Calculations on holes in the valence band of HfSnSi2O7 (C2, no. 5) with r²SCAN with spin–orbit coupling yield an absolute Seebeck coefficient S(T = 600 K) at doping level N = 1e+18 cm⁻³ of 760 μV/K, an absolute Seebeck coefficient S(T = 600 K) at doping level N = 1e+19 cm⁻³ of 561 μV/K, an absolute Seebeck coefficient S(T = 600 K) at doping level N = 1e+20 cm⁻³ of 364 μV/K and an absolute Seebeck coefficient S(T = 600 K) at doping level N = 1e+21 cm⁻³ of 174 μV/K.